First-principles data

crystal & symmetry & functional & volume [Å³ per atom] \\
\hline
rhombohedral ordered GaAs₀.₇₅Sb₀.₂₅ & R3m & r²SCAN & 24.2 \\
cubic Ta₃VC₄ & Pm3̄m & GGA-PBEsol & 10.5 \\
hexagonal Nb₄AlGeC₂ & P6̄m2 & mBEEF & 14.2 \\
tetragonal ordered Ga₀.₄Al₀.₆Bi & I4̄m2 & vdW-DF3-opt1 & 32.3 \\